DFT results

We ran PBEsol on TiC (titanium monocarbide) (space group P6<sub>3</sub>/mmc) and found that its volume of the conventional unit cell is 47.27 Å³ and its number of formula units Z is 2.

We ran PET-OMat-S (machine-learned potential) on Sn<sub>2</sub>SeTe (space group R-3m) and found that its unit-cell volume (hexagonal axes) is 724.7 Å³, its number of formula units Z is 6 and its volume per atom is 30.20 Å³.

We ran SevenNet-l3i5 (machine-learned potential) on Ga₂AlInS₆ (space group Cm, monoclinic) and found that its unit cell volume is 447.6 Å³ and its number of formula units Z is 2.

When Sc<sub>4</sub>SiTe<sub>3</sub> (space group I4/mmm) is calculated with PBEsol, the unit cell volume is 374.0 Å³, the number of formula units Z is 2 and the volume per atom is 23.37 Å³.

When wurtzite boron phosphide (space group P6<sub>3</sub>mc) is calculated with PET-MAD-S 1.6 (machine-learned potential), the volume of the conventional unit cell is 46.87 Å³ and the number of formula units Z is 2.

We ran PET-OMat-S (machine-learned potential) on Zr2N2Se (space group P63/mmc) and found that its unit cell volume (Z = 2) is 154.3 Å³ and its volume per atom is 15.43 Å³.

When CuSr<sub>2</sub>Ba<sub>2</sub> (space group P4/mmm) is calculated with r2SCAN, the unit-cell volume is 252.0 Å³ and the number of atoms in the cell is 5.

We ran PBEsol on TlNO2 (space group P3121) and found that its cell volume V is 190.5 Å³ and its number of formula units Z is 3.

We ran vdW-DF3-opt2 on monoclinic niobium ditelluride (space group C2/m) and found that its unit cell volume is 468.7 Å³ and its number of atoms in the cell is 18.

When Nb<sub>4</sub>Sc<sub>4</sub>F<sub>27</sub> (space group P-1) is calculated with r2SCAN, the unit cell volume is 497.4 Å³ and the number of formula units Z is 1.

When MnLi<sub>7</sub>As<sub>4</sub> (space group P-42m) is calculated with MACE-MPA-0 (machine-learned potential), the unit cell volume is 231.0 Å³ and the number of atoms in the cell is 12.

We ran SevenNet-0 (machine-learned potential) on Ni3AuZn2 (space group P4/mmm) (remark: doubtful: it relaxed to a cell whose proportions differ from the given one's by over 8%) and found that its cell volume is 76.23 Å³ and its number of atoms in the cell is 6.